HSE06 fit to orders, Monte Carlo run on RbAgFeF₆ (space group Cccm), couplings: orders-hse06, transition: Néel, kelvin: 300 (remark: classical, and 622 K with the quantum factor) finished: T_N from exchange constants fitted to HSE06 energies of spin configurations = 263 K
HSE06 fit to orders, Monte Carlo run on MgV₂O₃ (space group I4/mmm), transition: Néel (remark: from a model that lacks a coupling along its rows) finished: T_N from exchange constants fitted to HSE06 energies of spin configurations = 253 K